{"compound": "PdGeO4", "space_group": "C2/m", "system": "O self-interstitial", "method": "r²SCAN+rVV10 with HSE06 band edges", "(2+/+) charge transition level below the CBM [eV]": 2.70, "(+/0) charge transition level above the VBM [eV]": 1.14, "(+/0) charge transition level below the CBM [eV]": 1.97}
{"compound": "MgBa2B6O12", "space_group": "R-3", "system": "O-site N, 18f site at (0.05, 0.22, 0.41)", "method": "r²SCAN with HSE06 band edges", "(+/0) charge transition level below the CBM [eV]": 6.85, "(0/-) charge transition level above the VBM [eV]": 2.56, "(0/-) charge transition level below the CBM [eV]": 4.63}
{"compound": "Ba2NH", "space_group": "R-3m", "system": "O on N's site", "method": "r²SCAN with HSE06 band edges", "remark": "further charges may be stable", "(+/0) charge transition level below the CBM [eV]": 0.00}
{"compound": "cubic La2O3", "space_group": "Ia-3", "system": "interstitial O", "method": "r²SCAN with HSE06 band edges", "(2+/+) charge transition level below the CBM [eV]": 4.84, "(+/0) charge transition level above the VBM [eV]": 0.38, "(+/0) charge transition level below the CBM [eV]": 4.55, "(0/2-) charge transition level above the VBM [eV]": 1.48, "(0/2-) charge transition level below the CBM [eV]": 3.44}
{"compound": "cadmium arsenate", "space_group": "P2_1/c", "system": "As-site Mo, Wyckoff 4e, x = 0.39, y = 0.09, z = 0.19", "method": "r²SCAN with HSE06 band edges", "remark": "further charges may be stable", "(+/0) charge transition level below the CBM [eV]": 0.04}
{"compound": "y-yttrium pyrosilicate", "system": "O self-interstitial", "method": "r²SCAN with HSE06 band edges", "(2+/+) charge transition level below the CBM [eV]": 6.94, "(+/0) charge transition level above the VBM [eV]": 1.10, "(+/0) charge transition level below the CBM [eV]": 5.97, "(0/2-) charge transition level above the VBM [eV]": 2.31, "(0/2-) charge transition level below the CBM [eV]": 4.76}
{"compound": "I-Cu2WS4", "space_group": "I-42m", "system": "W on S's site", "method": "r²SCAN+rVV10 with HSE06 band edges", "remark": "further charges may be stable", "(+/0) charge transition level below the CBM [eV]": 1.24, "(0/-) charge transition level above the VBM [eV]": 1.72, "(0/-) charge transition level below the CBM [eV]": 0.61}
{"compound": "shcherbinaite (vanadium(V) oxide)", "system": "O vacancy, Wyckoff 4e, x = 0.25, y = 0.1, z = 0.49", "method": "DD-RSH-CAM", "remark": "further charges may be stable", "(2+/+) charge transition level below the CBM [eV]": 3.17}
{"compound": "Ag2GaBO4", "space_group": "I-4", "system": "Sr on Ag's site, site 2a at 0 0 0", "method": "HSE06", "remark": "further charges may be stable", "(+/0) charge transition level below the CBM [eV]": 0.04}
{"compound": "MgTi2O10P2", "space_group": "P2_1/c", "system": "O self-interstitial", "method": "r²SCAN with HSE06 band edges", "(2+/+) charge transition level below the CBM [eV]": 4.01, "(+/0) charge transition level above the VBM [eV]": 1.97, "(+/0) charge transition level below the CBM [eV]": 3.10, "(0/2-) charge transition level above the VBM [eV]": 3.19, "(0/2-) charge transition level below the CBM [eV]": 1.87}
{"compound": "Sr2SnO4", "space_group": "Cmce", "system": "La on Sr's site", "method": "r²SCAN with HSE06 band edges", "(+/0) charge transition level below the CBM [eV]": 0.02}
{"compound": "AlGa3N4", "space_group": "Pm", "system": "N-site O, 1b site (0.87, 0.5, 0.16)", "method": "HSE06", "(+/0) charge transition level below the CBM [eV]": 0.04}